DFT results

TiS in I41md by MACE-MPA-0 (machine-learned potential) => arithmetic mean of the Voigt and Reuss shear moduli 80.24 GPa, Young's modulus E in the Hill approximation 207.2 GPa, single-crystal elastic constant C11 278.1 GPa, single-crystal elastic constant C12 138.2 GPa, single-crystal elastic constant C13 105.3 GPa, single-crystal elastic constant C33 241.2 GPa
hexagonal Fe3Ge2Pb in P-6m2, #187 by MACE-MPA-0 (machine-learned potential) => arithmetic mean of the Voigt and Reuss shear moduli 42.10 GPa, Young's modulus E in the Hill approximation 109.9 GPa, single-crystal elastic constant C11 196.7 GPa, single-crystal elastic constant C12 95.07 GPa, single-crystal elastic constant C13 40.47 GPa, single-crystal elastic constant C33 134.0 GPa
tetragonal K2Na2SeTe in P4mm, #99 by PBEsol => arithmetic mean of the Voigt and Reuss shear moduli 10.95 GPa, Young's modulus E in the Hill approximation 27.73 GPa, single-crystal elastic constant C11 36.93 GPa, single-crystal elastic constant C12 6.27 GPa, single-crystal elastic constant C13 14.60 GPa
Cu2TiN2 in P-3m1 by PET-MAD-S 1.6 (machine-learned potential) => arithmetic mean of the Voigt and Reuss shear moduli 93.59 GPa, Young's modulus E in the Hill approximation 240.7 GPa, single-crystal elastic constant C11 375.0 GPa, single-crystal elastic constant C12 106.3 GPa, single-crystal elastic constant C13 128.0 GPa, single-crystal elastic constant C33 241.8 GPa